DFT results

At the r²SCAN level, cubic Ba2InPuO6 (#225) shows a unit cell volume of 624.4 Å³ and a number of atoms in the cell of 40.
At the r²SCAN level, orthorhombic Sc3CoSb2 (#62) shows a volume of the conventional unit cell of 511.0 Å³ and a number of atoms in the cell of 24.
At the r²SCAN level, monoclinic gallium niobate (GaNbO4) (#12) shows a unit-cell volume (Z = 4) of 298.6 Å³.
According to GGA-PBE, hexagonal tantalum carbide (TaC) (#186) has a conventional cell volume (8 atoms) of 112.8 Å³.
At the GGA-PBEsol level, orthorhombic PdPtGeSi (#26) shows a volume of the unit cell (8 atoms) of 123.2 Å³.
At the vdW-DF-cx level, trigonal rubidium lithium molybdate (RbLiMoO4) (#159) shows a unit cell volume (Z = 2) of 254.3 Å³.
According to PBE+D3, tetragonal SrAuSi3 (#107) has a cell volume V (10 atoms) of 190.6 Å³ and a volume per atom of 19.06 Å³.
At the PET-OMat-S (machine-learned potential) level, monoclinic Nb2CoAlS2 (#6) shows a cell volume (Z = 1) of 92.77 Å³.
At the PET-MAD-S 1.6 (machine-learned potential) level, tetragonal TiWTe8 (#89) shows a unit cell volume of 299.1 Å³ and a number of atoms in the cell of 10.
According to SevenNet-0 (machine-learned potential), RbCoSe2 (I-4m2) has a unit cell volume (8 atoms) of 214.9 Å³.
According to r²SCAN+SOC, tetragonal Hf2Zr2PtAu3 (#107) has a volume of the conventional unit cell of 308.1 Å³, a number of formula units Z of 2 and a volume per atom of 19.26 Å³.
According to DFT-LDA, hexagonal HfZr2B6 (#191) has a unit cell volume of 87.93 Å³, a number of atoms in the cell of 9 and a volume per atom of 9.770 Å³.
According to r²SCAN, orthorhombic Sc12Ni5Zn (#71) has a unit-cell volume (36 atoms) of 690.8 Å³.
According to r²SCAN, tetragonal ordered Hf0.5Ti0.5N (#123) has a cell volume V (4 atoms) of 42.55 Å³.
At the DFT-LDA level, CaMg (Pm-3m) shows a unit-cell volume (2 atoms) of 57.46 Å³ and a volume per atom of 28.73 Å³.
According to PET-OMat-S (machine-learned potential), triclinic Cu4TeSeS6 (#1) has a unit-cell volume of 239.4 Å³ and a number of formula units Z of 1.